DFT results

With GGA-PBEsol, we obtain for La2AsSe [P4/mmm, #123] an orientation-averaged ρλ product of 20.37 10⁻¹⁶ Ω m², a basal-plane resistivity scaling figure of merit (ρ0λ) of 20.55 10⁻¹⁶ Ω m², a ρ0λ along c of 20.02 10⁻¹⁶ Ω m², a Voigt-Reuss-Hill Poisson ratio ν_VRH of 0.268, a polycrystalline longitudinal sound velocity of 4.510 km/s and a transverse wave speed cT in a polycrystalline solid of 2.538 km/s.

Calculations on ZrRhPdAl [I-4m2, #119] with GGA-PBEsol yield an orientation-averaged ρλ product of 42.40 10⁻¹⁶ Ω m², a basal-plane resistivity scaling figure of merit (ρ0λ) of 53.92 10⁻¹⁶ Ω m², a ρ0λ along c of 29.71 10⁻¹⁶ Ω m² and a Voigt-Reuss-Hill Poisson ratio ν_VRH of 0.385.